DFT results

Within r2SCAN+U, Fr2NiFeO4 [P21/m] is found to have a bulk modulus B of 73 GPa.